DFT results

- monoclinic Ag2Ga2SeS3 (space group C2): strained cells' levels (r2SCAN, without spin-orbit coupling) electrons' deformation potential 5.8 eV
- tetragonal MgGeAs2 (space group I-42d), temperature: 900, bands: hse06, carriers: electrons, doping: 19: strained cells' levels (r2SCAN, without spin-orbit coupling) electrons' deformation potential 5.7 eV
- triclinic ReTe2 (space group P-1): strained cells' levels (r2SCAN, without spin-orbit coupling) electrons' deformation potential 1.3 eV
- RbCu2VTe4 (space group Ama2), temperature: 300, bands: hse06, carriers: electrons, doping: 19: strained cells' levels (r2SCAN, without spin-orbit coupling) electrons' deformation potential 0.4 eV